Calculated properties

crystal; space group; system; theory; remark; result
Cr3P; I-4, No. 82; -; r2SCAN; -; ρλ figure of merit along the worst transport axis 158 ×10⁻¹⁶ Ω m²
AgVF6; P42/mcm, No. 132; hole transport; r²SCAN+SOC; "The undoped crystal's own electrons and holes change the coefficient by 10 μV/K or more up to 10¹⁹ per cm³ at 900 K, and the second set's often at heavier doping and lower temperature too. Those values hang on the gap, and on giving electrons and holes the same relaxation time. r2SCAN usually makes a gap too narrow. HSE06 gives these bands a gap of 2.40 eV; The holes are so heavy that they may hop rather than move in bands, which the calculation assumes"; "max. power factor/τ (T = 300 K) 12 ×10¹⁰ W/(m K² s); max. power factor/τ (T = 600 K) 11 ×10¹⁰ W/(m K² s); max. power factor/τ (T = 900 K) 9.7 ×10¹⁰ W/(m K² s)"